* BaAg2Te2 (space group I4/mmm, #139): r2SCAN+rVV10 electrons per atom (filled shells, Te 5p) 5.1, band centre from the valence band top (filled shells, Te 5p) -2.39 eV
* La2Pd3CuGe4 (space group P-4m2): r²SCAN states at the Fermi level 0.44 per eV per atom
* ZnSe (space group Fm-3m): HSE03 theoretical band gap 0.00 eV [experiment: ZnSe (cubic, F-43m): band gap 2.6 eV]
* CaHfGe2O7 (space group C2): r²SCAN (remark: signs depend on the cell's orientation) Pockels coefficient (r63) 0.28 pm/V, Pockels coefficient (r12) -0.09 pm/V
* α-CaAlF5, at 300 K: r²SCAN lattice thermal conductivity 4.7 W/(m K), isotopically pure lattice thermal conductivity 4.7 W/(m K), lattice thermal conductivity in 100 nm grains 3.9 W/(m K), lattice thermal diffusivity 1.8 mm²/s, isochoric heat capacity 2.54 MJ/(m³ K), heat capacity weighted anharmonic linewidth percent of frequency 3.8
* HfNiSi (space group Pnma), neutral Hf vacancy, Hf-rich: r²SCAN unrelaxed formation energy 4.46 eV, change of net moment 0.0 μB
* SrNi2O4 (space group P2_1/m, #11), at 300 K: r2SCAN+U cubic forces at classical thermal displacements percent of harmonic 15, four phonon percent of heat carrying phonons scattering 5, tunnelling percent of conductivity 9
* SiTe4O4F20 (space group I-4, #82): r2SCAN+rVV10 magnetic moment 0.00 μB/atom